DFT results

YInGe in Cmcm, #63 by DFT-r2SCAN => E_above_hull 62 meV/atom, cohesion energy 4.10 eV atom⁻¹, DOS(EF) 0.31 per eV per atom, bare electronic specific heat coefficient γ 2.22 mJ/(mol K²), calculated density 6.65 g cm⁻³
Cu3AuGe in Cmcm, #63 by DFT-r2SCAN => E_above_hull 89 meV/atom, cohesion energy 3.74 eV atom⁻¹, DOS(EF) 0.27 per eV per atom, bare electronic specific heat coefficient γ 3.15 mJ/(mol K²), calculated density 11.09 g cm⁻³, DFT+SOC formation energy 0.050 eV atom⁻¹
Y4GeSb2Se in P2/m, #10 by r²SCAN+rVV10 => E_above_hull 32 meV/atom, cohesion energy 5.22 eV atom⁻¹, DOS(EF) 0.13 per eV per atom, bare electronic specific heat coefficient γ 2.56 mJ/(mol K²), calculated density 5.76 g cm⁻³, DFT+SOC formation energy -1.503 eV atom⁻¹
Sc4IrTe in Pnma, #62 by DFT-r2SCAN => E_above_hull 2 meV/atom, cohesion energy 5.17 eV atom⁻¹, DOS(EF) 0.72 per eV per atom, bare electronic specific heat coefficient γ 10.26 mJ/(mol K²), calculated density 6.36 g cm⁻³, DFT+SOC formation energy -0.912 eV atom⁻¹
Mg2Pd6B in Fm-3m, #225 by DFT-r2SCAN => E_above_hull 0.0 meV/atom, cohesion energy 4.40 eV atom⁻¹, DOS(EF) 0.25 per eV per atom, bare electronic specific heat coefficient γ 5.31 mJ/(mol K²), calculated density 8.87 g cm⁻³
CrPt6Sb in P4/mmm, #123 by DFT-r2SCAN => E_above_hull 59 meV/atom, cohesion energy 5.26 eV atom⁻¹, DOS(EF) 0.96 per eV per atom, bare electronic specific heat coefficient γ 18.08 mJ/(mol K²), calculated density 17.73 g cm⁻³, DFT+SOC formation energy -0.216 eV atom⁻¹
Ca6BiO8 in Fm-3m, #225 by DFT-r2SCAN => E_above_hull 51 meV/atom, cohesion energy 5.27 eV atom⁻¹, DOS(EF) 0.21 per eV per atom, bare electronic specific heat coefficient γ 7.3 mJ/(mol K²), calculated density 4.29 g cm⁻³, DFT+SOC formation energy -2.741 eV atom⁻¹
BaAg3In2 in Cmcm, #63 by DFT-r2SCAN => E_above_hull 49 meV/atom, cohesion energy 2.85 eV atom⁻¹, DOS(EF) 0.51 per eV per atom, bare electronic specific heat coefficient γ 7.26 mJ/(mol K²), calculated density 7.47 g cm⁻³
Sr3PaTi2O9 in P-3m1 by DFT-r2SCAN => E_above_hull 56 meV/atom, cohesion energy 6.55 eV atom⁻¹, DOS(EF) 0.21 per eV per atom, bare electronic specific heat coefficient γ 7.5 mJ/(mol K²), calculated density 5.98 g cm⁻³, DFT+SOC formation energy -3.442 eV atom⁻¹
Mn2TiS4 in Cm, #8 by DFT-r2SCAN => E_above_hull 45 meV/atom, cohesion energy 4.52 eV atom⁻¹, DOS(EF) 0.12 per eV per atom, bare electronic specific heat coefficient γ 1.89 mJ/(mol K²), calculated density 3.71 g cm⁻³
Sr3AuI3 in P21/m by r²SCAN+rVV10 => E_above_hull 33 meV/atom, cohesion energy 3.45 eV atom⁻¹, DOS(EF) 0.13 per eV per atom, bare electronic specific heat coefficient γ 2.17 mJ/(mol K²), calculated density 5.00 g cm⁻³, DFT+SOC formation energy -1.450 eV atom⁻¹
Mn2Ru in Cmcm, #63 by DFT-r2SCAN => E_above_hull 15 meV/atom, cohesion energy 4.38 eV atom⁻¹, DOS(EF) 0.37 per eV per atom, bare electronic specific heat coefficient γ 2.64 mJ/(mol K²), calculated density 8.49 g cm⁻³
Ba2CuGa3Ge4 in P-4m2, #115 by DFT-r2SCAN => E_above_hull 77 meV/atom, cohesion energy 3.59 eV atom⁻¹, DOS(EF) 0.32 per eV per atom, bare electronic specific heat coefficient γ 7.6 mJ/(mol K²), calculated density 6.32 g cm⁻³
Ni3IrGa2 in P2/m by DFT-r2SCAN => E_above_hull 71 meV/atom, cohesion energy 4.72 eV atom⁻¹, DOS(EF) 0.65 per eV per atom, bare electronic specific heat coefficient γ 9.18 mJ/(mol K²), calculated density 11.57 g cm⁻³, DFT+SOC formation energy -0.265 eV atom⁻¹
Tl5Mg3Br12 in P-62m by r²SCAN+rVV10 => E_above_hull 41 meV/atom, cohesion energy 2.98 eV atom⁻¹, DOS(EF) 0.31 per eV per atom, bare electronic specific heat coefficient γ 14.6 mJ/(mol K²), calculated density 5.72 g cm⁻³, DFT+SOC formation energy -1.191 eV atom⁻¹
Y8Si3Te3Se in R-3m, #166 by r²SCAN+rVV10 => E_above_hull 72 meV/atom, cohesion energy 5.26 eV atom⁻¹, DOS(EF) 0.37 per eV per atom, bare electronic specific heat coefficient γ 13.1 mJ/(mol K²), calculated density 4.99 g cm⁻³, DFT+SOC formation energy -1.299 eV atom⁻¹
ZrNbMo in I4mm, #107 by DFT-r2SCAN => E_above_hull 67 meV/atom, cohesion energy 5.94 eV atom⁻¹, DOS(EF) 1.18 per eV per atom, bare electronic specific heat coefficient γ 8.34 mJ/(mol K²), calculated density 8.32 g cm⁻³
LaNi4Sb2 in P42/mnm, #136 by DFT-r2SCAN => E_above_hull 155 meV/atom, cohesion energy 4.32 eV atom⁻¹, DOS(EF) 0.80 per eV per atom, bare electronic specific heat coefficient γ 13.30 mJ/(mol K²), calculated density 8.54 g cm⁻³, DFT+SOC formation energy -0.374 eV atom⁻¹
LaMg3Ag2 in P6/mmm, #191 by DFT-r2SCAN => E_above_hull 0.0 meV/atom, cohesion energy 2.70 eV atom⁻¹, DOS(EF) 0.66 per eV per atom, bare electronic specific heat coefficient γ 9.30 mJ/(mol K²), calculated density 5.11 g cm⁻³
SrAu4Al4 in I4/m, #87 by DFT-r2SCAN => E_above_hull 17 meV/atom, cohesion energy 3.93 eV atom⁻¹, DOS(EF) 0.19 per eV per atom, bare electronic specific heat coefficient γ 4.14 mJ/(mol K²), calculated density 8.77 g cm⁻³, DFT+SOC formation energy -0.639 eV atom⁻¹
ScV4Si3 in Amm2, #38 by DFT-r2SCAN => E_above_hull 62 meV/atom, cohesion energy 5.20 eV atom⁻¹, DOS(EF) 0.45 per eV per atom, bare electronic specific heat coefficient γ 8.40 mJ/(mol K²), calculated density 4.83 g cm⁻³
Ru5Si3 in Pbam by DFT-r2SCAN => E_above_hull 38 meV/atom, cohesion energy 6.14 eV atom⁻¹, DOS(EF) 0.66 per eV per atom, bare electronic specific heat coefficient γ 12.48 mJ/(mol K²), calculated density 9.52 g cm⁻³
MgRuGa in Cmcm, #63 by DFT-r2SCAN => E_above_hull 30 meV/atom, cohesion energy 3.88 eV atom⁻¹, DOS(EF) 0.36 per eV per atom, bare electronic specific heat coefficient γ 2.55 mJ/(mol K²), calculated density 6.88 g cm⁻³
AgZn2GaAl in P21/m by DFT-r2SCAN => E_above_hull 79 meV/atom, cohesion energy 2.40 eV atom⁻¹, DOS(EF) 0.25 per eV per atom, bare electronic specific heat coefficient γ 2.90 mJ/(mol K²), calculated density 6.57 g cm⁻³
Mg4Ni3Pd in R-3m, #166 by DFT-r2SCAN => E_above_hull 64 meV/atom, cohesion energy 3.35 eV atom⁻¹, DOS(EF) 0.31 per eV per atom, bare electronic specific heat coefficient γ 5.92 mJ/(mol K²), calculated density 5.53 g cm⁻³
Sr2Al2Ge3 in C2/m, #12 by DFT-r2SCAN => E_above_hull 29 meV/atom, cohesion energy 3.73 eV atom⁻¹, DOS(EF) 0.33 per eV per atom, bare electronic specific heat coefficient γ 5.53 mJ/(mol K²), calculated density 4.23 g cm⁻³
Mg4Ir3Cu in I4/mmm, #139 by DFT-r2SCAN => E_above_hull 56 meV/atom, cohesion energy 4.30 eV atom⁻¹, DOS(EF) 0.42 per eV per atom, bare electronic specific heat coefficient γ 7.92 mJ/(mol K²), calculated density 10.36 g cm⁻³, DFT+SOC formation energy -0.268 eV atom⁻¹
Y5RuAu2 in Pbam by DFT-r2SCAN => E_above_hull 10 meV/atom, cohesion energy 4.84 eV atom⁻¹, DOS(EF) 0.72 per eV per atom, bare electronic specific heat coefficient γ 13.60 mJ/(mol K²), calculated density 7.76 g cm⁻³, DFT+SOC formation energy -0.647 eV atom⁻¹
HfNiGa in P-62m, #189 by DFT-r2SCAN => E_above_hull 0.0 meV/atom, cohesion energy 5.29 eV atom⁻¹, DOS(EF) 0.25 per eV per atom, bare electronic specific heat coefficient γ 1.74 mJ/(mol K²), calculated density 11.2 g cm⁻³, DFT+SOC formation energy -0.674 eV atom⁻¹
CoNi14Zn in Amm2, #38 by DFT-r2SCAN => E_above_hull 38 meV/atom, cohesion energy 4.46 eV atom⁻¹, DOS(EF) 1.08 per eV per atom, bare electronic specific heat coefficient γ 40.6 mJ/(mol K²), calculated density 9.20 g cm⁻³
ScZrFeIr in F-43m, #216 by DFT-r2SCAN => E_above_hull 95 meV/atom, cohesion energy 5.95 eV atom⁻¹, DOS(EF) 0.36 per eV per atom, bare electronic specific heat coefficient γ 3.40 mJ/(mol K²), calculated density 9.61 g cm⁻³, DFT+SOC formation energy -0.570 eV atom⁻¹
La2Rh4Sn3 in Cmce, #64 by DFT-r2SCAN => E_above_hull 1 meV/atom, cohesion energy 5.20 eV atom⁻¹, DOS(EF) 0.56 per eV per atom, bare electronic specific heat coefficient γ 11.88 mJ/(mol K²), calculated density 9.35 g cm⁻³, DFT+SOC formation energy -0.817 eV atom⁻¹